Crystal	Space group	Functional	Volume of the unit cell [Å³]	Number of atoms in the cell
Sc2OSe2	P21/c	r2SCAN meta-GGA	381.8	20